Simulation summary

| compound | symmetry | case | functional | remark | result |
|---|---|---|---|---|---|
| Mg3Se2S | Cc | selenium vacancy, site at 0.38 0.08 0.13, multiplicity 4, Wyckoff letter a | r2SCAN+rVV10 with HSE06 band edges | - | ZPL energy for hole capture by the +1 charge state 1.98 eV; Franck–Condon shift for hole capture at charge +1 1.24 eV; mean phonon energy E_ph for capture of a hole by the +1 charge state 23 meV; lower bound on the electron–phonon coupling strength (Huang–Rhys S) for hole capture at defect charge +1 53.0; ΔE_b (classical, nonradiative hole capture, q = +1) 0.11 eV; emission peak energy for radiative hole capture in charge state +1 0.73 eV |
| KH | Fm-3m | hydrogen vacancy | r2SCAN with HSE06 band edges | - | ZPL energy for hole capture by the 0 charge state 2.79 eV; Franck–Condon shift for hole capture at charge 0 0.74 eV; mean phonon energy E_ph for capture of a hole by the 0 charge state 77 meV; lower bound on the electron–phonon coupling strength (Huang–Rhys S) for hole capture at defect charge 0 9.6; ΔE_b (classical, nonradiative hole capture, q = 0) 1.41 eV; emission peak energy for radiative hole capture in charge state 0 2.05 eV |
| MnP4 | Cc | carbon-for-phosphorus substitution, site at 0.29 0.06 0.52, multiplicity 4, Wyckoff letter a | r2SCAN with HSE06 band edges | - | ZPL energy for hole capture by the -1 charge state 1.03 eV; Franck–Condon shift for hole capture at charge -1 0.14 eV; mean phonon energy E_ph for capture of a hole by the -1 charge state 49 meV; lower bound on the electron–phonon coupling strength (Huang–Rhys S) for hole capture at defect charge -1 3.0; ΔE_b (classical, nonradiative hole capture, q = -1) 1.37 eV; emission peak energy for radiative hole capture in charge state -1 0.89 eV |
| Sr2MgBiSb | Cmc21 | iron-for-magnesium substitution | r2SCAN+rVV10 with HSE06 band edges | - | ZPL energy for electron capture by the +1 charge state 0.93 eV; E_rel (e⁻ capture at q = +1) 0.23 eV; mean phonon energy of the q → q − 1 electron-capture transition with q = +1 16 meV; S (Huang–Rhys, lower bound) for e⁻ capture at q = +1 14.7; classical activation energy for non-radiative electron capture by a centre of charge +1 0.52 eV; PL peak position for radiative electron capture by the +1 charge state 0.70 eV |
| Li7NbO6 | R3 | O vacancy, site 9b at 0.05 0.68 0.1 | r2SCAN with HSE06 band edges | The perfect crystal gains by a distortion that a defect or a carrier set off in another calculation, so it is probably unstable at 0 K, and these numbers are for the undistorted form | ZPL energy for hole capture by the +1 charge state 3.24 eV; Franck–Condon shift for hole capture at charge +1 1.19 eV; mean phonon energy E_ph for capture of a hole by the +1 charge state 66 meV; lower bound on the electron–phonon coupling strength (Huang–Rhys S) for hole capture at defect charge +1 17.9; ΔE_b (classical, nonradiative hole capture, q = +1) 0.89 eV; emission peak energy for radiative hole capture in charge state +1 2.05 eV |
| Ga2Si2O7 | P21/c | gallium antisite on the silicon site | r2SCAN with HSE06 band edges | further charges may be stable | ZPL energy for electron capture by the 0 charge state 4.22 eV; E_rel (e⁻ capture at q = 0) 1.40 eV; mean phonon energy of the q → q − 1 electron-capture transition with q = 0 62 meV; S (Huang–Rhys, lower bound) for e⁻ capture at q = 0 22.7; classical activation energy for non-radiative electron capture by a centre of charge 0 1.41 eV; PL peak position for radiative electron capture by the 0 charge state 2.81 eV |
| Mg3Al14O24 | Cm | magnesium vacancy, site at 0.51 0 0.76, multiplicity 2, Wyckoff letter a | r2SCAN with HSE06 band edges | - | ZPL energy for electron capture by the -1 charge state 4.36 eV; E_rel (e⁻ capture at q = -1) 1.33 eV; mean phonon energy of the q → q − 1 electron-capture transition with q = -1 74 meV; S (Huang–Rhys, lower bound) for e⁻ capture at q = -1 17.9; classical activation energy for non-radiative electron capture by a centre of charge -1 1.73 eV; PL peak position for radiative electron capture by the -1 charge state 3.03 eV |
| ordered ZnTe0.5Se0.5 | Cm | tellurium vacancy, site at 0.68 0 0.54, multiplicity 2, Wyckoff letter a | r2SCAN+rVV10 with HSE06 band edges | further charges may be stable | ZPL energy for hole capture by the +1 charge state 1.39 eV; Franck–Condon shift for hole capture at charge +1 1.00 eV; mean phonon energy E_ph for capture of a hole by the +1 charge state 13 meV; lower bound on the electron–phonon coupling strength (Huang–Rhys S) for hole capture at defect charge +1 78.4; ΔE_b (classical, nonradiative hole capture, q = +1) 0.04 eV |